Computed values

With PBEsol, we obtain for Pb3Zn2Te5 in Cm a unit cell volume (20 atoms) of 637.9 Å³ and a volume per atom of 31.90 Å³.

Calculations on cubic Tm-Ir-Hg compound Tm4IrHg3 in Im-3m, #229 with r2SCAN yield a unit cell volume (Z = 2) of 361.0 Å³.

With PBEsol, we obtain for hexagonal Ni4GeSi in P-6m2, #187 a volume of the conventional unit cell of 66.20 Å³ and a number of formula units Z of 1.

Calculations on tetragonal ZnSnO2 (zinc tin oxide) in P4/nmm, #129 with PBE yield a volume of the unit cell of 142.1 Å³, a number of formula units Z of 2 and a volume per atom of 17.77 Å³.

With r2SCAN, we obtain for trigonal Rb3Lu(AsO4)2 in P-3m1, #164 a cell volume V of 237.4 Å³ and a number of formula units Z of 1.

Calculations on tetragonal GaAlP2 (gallium aluminum phosphide) in P-4m2, #115 with GFN1-xTB (tight binding) yield a cell volume of 87.65 Å³ and a number of formula units Z of 1.

Calculations on monoclinic NaAc2InTe4 (sodium actinium indium telluride) in P2/m, #10 with r2SCAN+rVV10 yield a cell volume V (Z = 1) of 303.5 Å³.

With PBE+D3(BJ), we obtain for trigonal ordered MoS0.25Se1.75 in P3m1, #156 a volume of the unit cell (12 atoms) of 232.9 Å³.

With PBEsol, we obtain for TiZr3Ga2 in Fmm2 a volume of the unit cell of 451.4 Å³ and a number of formula units Z of 4.

With PBE, we obtain for MgRuSn4 in I4/mcm a volume of the conventional unit cell of 533.3 Å³ and a number of atoms in the cell of 24.

Calculations on orthorhombic Y4Zr4BiSb3 (yttrium zirconium bismuth antimonide) in Amm2, #38 with PBEsol yield a unit cell volume (Z = 2) of 592.0 Å³.

With revTPSS, we obtain for zircon-type cerium vanadate a cell volume of 349.4 Å³ and a number of formula units Z of 4.

With LDA, we obtain for hexagonal calcium selenide in P6_3/mmc, #194 a volume of the conventional unit cell of 119.1 Å³ and a number of atoms in the cell of 4.

With MACE-MPA-0 (machine-learned potential), we obtain for tetragonal Pb4CdS3Se2 in I4/mmm, #139 a unit cell volume (Z = 2) of 553.3 Å³.

Calculations on tetragonal CdSiBi2 in I-42d, #122 with PBEsol yield a unit cell volume (16 atoms) of 528.0 Å³ and a volume per atom of 33.00 Å³.

With r2SCAN+rVV10, we obtain for CsIr4Ge3 in P4/mmm a volume of the unit cell of 167.9 Å³ and a number of formula units Z of 1.

With r2SCAN, we obtain for orthorhombic Sc3IrB7 (scandium iridium boride) in Cmcm, #63 a volume of the conventional unit cell (44 atoms) of 448.4 Å³.

Calculations on Al2VO5 in C2/c with r2SCAN+U yield a volume of the unit cell of 294.1 Å³ and a number of formula units Z of 4.

With r2SCAN, we obtain for trigonal Na2PtO2 (sodium platinum oxide) in P-3m1, #164 a cell volume V (5 atoms) of 82.22 Å³.

With PBEsol, we obtain for TiRh4ZnInGa in I-4m2 a cell volume V (Z = 4) of 455.4 Å³.

With PBEsol, we obtain for tetragonal Mn-Al compound Mn3Al in I4/mmm, #139 a unit-cell volume of 95.71 Å³ and a number of formula units Z of 2.

With PBEsol, we obtain for tetragonal Fe-Pt-Ni compound Fe6PtNi in P4/mmm, #123 a unit cell volume (Z = 1) of 94.42 Å³.

Calculations on trigonal GeSi2 in P3m1, #156 with MACE-MPA-0 (machine-learned potential) yield a unit cell volume (Z = 4) of 257.6 Å³.

With PET-OMat-S (machine-learned potential), we obtain for rocksalt strontium sulfide a unit cell volume of 222.8 Å³ and a number of atoms in the cell of 8.